formula & space group & theory & result \\
\hline
Zr-Ir-Sn compound ZrIrSn & P-62c & r2SCAN meta-GGA & electrons per atom (filled shells, Zr 4d) 3.0; band centre from the Fermi level (filled shells, Zr 4d) -2.67 eV; electrons per atom (filled shells, Ir 5d) 8.1; band centre from the Fermi level (filled shells, Ir 5d) -3.09 eV; electrons per atom (filled shells, Sn 5s) 1.3; band centre from the Fermi level (filled shells, Sn 5s) -8.51 eV \\
palladium hafnium antimonide Pd2HfSb & P63/mmc & r2SCAN meta-GGA & electrons per atom (filled shells, Pd 4d) 9.3; band centre from the Fermi level (filled shells, Pd 4d) -3.80 eV; electrons per atom (filled shells, Hf 5d) 2.8; band centre from the Fermi level (filled shells, Hf 5d) -2.65 eV; electrons per atom (filled shells, Sb 5s) 1.5; band centre from the Fermi level (filled shells, Sb 5s) -10.47 eV \\
V-Mo-Co compound V2MoCo9 & R3m & r2SCAN meta-GGA & electrons per atom (filled shells, V 3d) 3.9; band centre from the Fermi level (filled shells, V 3d) -2.59 eV; electrons per atom (filled shells, Mo 4d) 5.4; band centre from the Fermi level (filled shells, Mo 4d) -3.65 eV; electrons per atom (filled shells, Co 3d) 7.9; band centre from the Fermi level (filled shells, Co 3d) -2.22 eV \\
gold indium antimonide Au4InSb & Cm & r2SCAN meta-GGA & electrons per atom (filled shells, Au 5d) 9.7; band centre from the Fermi level (filled shells, Au 5d) -4.58 eV; electrons per atom (filled shells, In 5s) 1.4; band centre from the Fermi level (filled shells, In 5s) -5.69 eV; electrons per atom (filled shells, In 5p) 2.1; band centre from the Fermi level (filled shells, In 5p) -3.75 eV \\
Y3Sc2Mg2 & Cmmm & r2SCAN meta-GGA & electrons per atom (filled shells, Y 4d) 2.3; band centre from the Fermi level (filled shells, Y 4d) -1.01 eV; electrons per atom (filled shells, Sc 3d) 1.8; band centre from the Fermi level (filled shells, Sc 3d) -0.81 eV \\
La5Sb4S & I4/m & r2SCAN+rVV10 & electrons per atom (filled shells, La 5d) 2.0; electrons per atom (filled shells, La 4f) 0.2; band centre from the Fermi level (filled shells, La 4f) -1.85 eV; electrons per atom (filled shells, Sb 5s) 1.5; band centre from the Fermi level (filled shells, Sb 5s) -9.03 eV; electrons per atom (filled shells, Sb 5p) 3.7 \\
Ca2GaBi2 & Cmc21 & r2SCAN+rVV10 & electrons per atom (filled shells, Ga 4s) 1.4; band centre from the Fermi level (filled shells, Ga 4s) -6.18 eV; electrons per atom (filled shells, Ga 4p) 2.1; electrons per atom (filled shells, Bi 6s) 1.8; band centre from the Fermi level (filled shells, Bi 6s) -11.41 eV; electrons per atom (filled shells, Bi 6p) 4.2 \\
K3VTe2Se2 & Fmm2 & r2SCAN+rVV10 & electrons per atom (filled shells, K 3p) 6.0; band centre from the valence band top (filled shells, K 3p) -13.66 eV; electrons per atom (filled shells, V 3d) 3.7; band centre from the valence band top (filled shells, V 3d) -2.03 eV; electrons per atom (filled shells, Te 5s) 1.8; band centre from the valence band top (filled shells, Te 5s) -9.94 eV \\
Ir-Mn-Ga compound Ir2MnGa & P4/mmm & r2SCAN meta-GGA & electrons per atom (filled shells, Ir 5d) 8.1; band centre from the Fermi level (filled shells, Ir 5d) -3.29 eV; electrons per atom (filled shells, Mn 3d) 5.5; band centre from the Fermi level (filled shells, Mn 3d) -3.04 eV; electrons per atom (filled shells, Ga 4s) 1.1; band centre from the Fermi level (filled shells, Ga 4s) -8.25 eV \\
Rb4HCl2F & P2/m & r2SCAN+rVV10 & electrons per atom (filled shells, F 2p) 5.8; band centre from the valence band top (filled shells, F 2p) -2.82 eV \\
Ag3SbBr2F6 & C2/m & r2SCAN meta-GGA & electrons per atom (filled shells, Ag 4d) 9.9; band centre from the valence band top (filled shells, Ag 4d) -1.97 eV; electrons per atom (filled shells, Sb 5s) 0.6; band centre from the valence band top (filled shells, Sb 5s) -10.15 eV; electrons per atom (filled shells, Sb 5p) 0.8; band centre from the valence band top (filled shells, Sb 5p) -7.02 eV \\
yttrium telluride YTe & P63/mmc & r2SCAN+rVV10 & electrons per atom (filled shells, Y 4d) 2.3; electrons per atom (filled shells, Te 5s) 1.6; band centre from the Fermi level (filled shells, Te 5s) -12.92 eV; electrons per atom (filled shells, Te 5p) 4.5; band centre from the Fermi level (filled shells, Te 5p) -4.61 eV \\
lanthanum palladium zinc germanide La2Pd3ZnGe4 & P-4m2 & r2SCAN meta-GGA & electrons per atom (filled shells, Zn 3d) 9.9; band centre from the Fermi level (filled shells, Zn 3d) -7.53 eV; electrons per atom (filled shells, Ge 4s) 1.4; band centre from the Fermi level (filled shells, Ge 4s) -8.74 eV; electrons per atom (filled shells, Ge 4p) 2.9; band centre from the Fermi level (filled shells, Ge 4p) -3.04 eV \\
lutetium copper oxide LuCu6O8 & Fm-3m & r2SCAN meta-GGA & electrons per atom (filled shells, O 2p) 5.1; band centre from the Fermi level (filled shells, O 2p) -4.15 eV \\
Ca-Ni-In compound CaNiIn & C2/m & r2SCAN meta-GGA & electrons per atom (filled shells, Ni 3d) 9.0; band centre from the Fermi level (filled shells, Ni 3d) -1.63 eV; electrons per atom (filled shells, In 5s) 1.4; band centre from the Fermi level (filled shells, In 5s) -5.68 eV; electrons per atom (filled shells, In 5p) 2.7; band centre from the Fermi level (filled shells, In 5p) -2.20 eV \\
Y-Pt-Cu compound Y3Pt7Cu2 & R-3m & r2SCAN meta-GGA & electrons per atom (filled shells, Y 4d) 2.0; band centre from the Fermi level (filled shells, Y 4d) -3.07 eV; electrons per atom (filled shells, Pt 5d) 9.0; band centre from the Fermi level (filled shells, Pt 5d) -3.52 eV; electrons per atom (filled shells, Cu 3d) 9.7; band centre from the Fermi level (filled shells, Cu 3d) -2.76 eV \\